First-principles data

Calculations on TbTe3 (Cmcm) with rev-vdW-DF2 (remark: 4f moments left out) yield a total magnetic moment per atom of 0.0 μ_B/atom.